First-principles data

HSE06 hybrid DFT run on PbVO(PO4) (P-1) finished: largest sphere-integrated V moment magnitude = 1.53 Bohr magnetons
HSE06 hybrid DFT run on C8H12Cl2CuN6 (P2_1/c) finished: largest sphere-integrated Cu moment magnitude = 0.70 Bohr magnetons
HSE06 hybrid DFT run on K2CaCu6O2(AsO4)4 (C2) finished: largest sphere-integrated Cu moment magnitude = 0.76 Bohr magnetons, largest sphere-integrated O moment magnitude = 0.15 Bohr magnetons
HSE06 hybrid DFT run on Ba2CuMgCr2F14 (C2/c) finished: largest sphere-integrated Cr moment magnitude = 2.41 Bohr magnetons, largest sphere-integrated Cu moment magnitude = 0.83 Bohr magnetons
HSE06 hybrid DFT run on C22H16Cl4CuS18 (P-1) finished: largest sphere-integrated Cu moment magnitude = 0.63 Bohr magnetons
HSE06 hybrid DFT run on MnNbOF5·4H2O (P2_1) finished: largest sphere-integrated Mn moment magnitude = 4.24 Bohr magnetons
HSE06 hybrid DFT run on CdNiSnO4 (Imma) finished: largest sphere-integrated Ni moment magnitude = 1.72 Bohr magnetons
HSE06 hybrid DFT run on Sr3CrSbO7 (I4mm) finished: largest sphere-integrated Cr moment magnitude = 2.39 Bohr magnetons
HSE06 hybrid DFT run on Na2Fe(SO4)F3 (P2_1/m) finished: largest sphere-integrated Fe moment magnitude = 4.07 Bohr magnetons, largest sphere-integrated F moment magnitude = 0.10 Bohr magnetons
HSE06 hybrid DFT run on C26H22Cu3N8O10 (P-1) finished: largest sphere-integrated Cu moment magnitude = 0.74 Bohr magnetons
HSE06 hybrid DFT run on mullite-type Bi2Fe2Al2O9 finished: largest sphere-integrated Fe moment magnitude = 3.77 Bohr magnetons, largest sphere-integrated O moment magnitude = 0.15 Bohr magnetons
HSE06 hybrid DFT run on WP2O7 (P21) finished: largest sphere-integrated W moment magnitude = 0.94 Bohr magnetons
HSE06 hybrid DFT run on Ni3Ti3Te2O16 (Cm) finished: largest sphere-integrated Ni moment magnitude = 1.69 Bohr magnetons, largest sphere-integrated O moment magnitude = 0.20 Bohr magnetons
HSE06 hybrid DFT run on Bi2Cu(SeO3)4 (P2_1/c) finished: largest sphere-integrated Cu moment magnitude = 0.74 Bohr magnetons
HSE06 hybrid DFT run on Na3Li3MnBr8 (R-3m) finished: largest sphere-integrated Mn moment magnitude = 4.58 Bohr magnetons
HSE06 hybrid DFT run on Rb2PbRh3F12 (R-3m) finished: largest sphere-integrated Rh moment magnitude = 0.26 Bohr magnetons
HSE06 hybrid DFT run on Ba2Pt7O18 (P-1) finished: largest sphere-integrated O moment magnitude = 0.54 Bohr magnetons, largest sphere-integrated Pt moment magnitude = 0.30 Bohr magnetons
HSE06 hybrid DFT run on CrTiSbO6 (P4_2nm) finished: largest sphere-integrated Cr moment magnitude = 2.46 Bohr magnetons
HSE06 hybrid DFT run on LaAg2F6 (C2/m) finished: largest sphere-integrated Ag moment magnitude = 0.34 Bohr magnetons
HSE06 hybrid DFT run on Na2TlMnCl8 (P-1) finished: largest sphere-integrated Mn moment magnitude = 3.74 Bohr magnetons
HSE06 hybrid DFT run on YbNb3O6 (P6_322) finished: largest sphere-integrated Yb moment magnitude = 0.95 Bohr magnetons
HSE06 hybrid DFT run on Fe9Ga7O24 (P1) finished: largest sphere-integrated Fe moment magnitude = 3.96 Bohr magnetons, largest sphere-integrated O moment magnitude = 0.14 Bohr magnetons
HSE06 hybrid DFT run on TlFeF6 (P-31c) finished: largest sphere-integrated Fe moment magnitude = 4.13 Bohr magnetons
HSE06 hybrid DFT run on K3TlMn2Cl9 (P-3m1) finished: largest sphere-integrated Mn moment magnitude = 4.36 Bohr magnetons, largest sphere-integrated Tl moment magnitude = 0.24 Bohr magnetons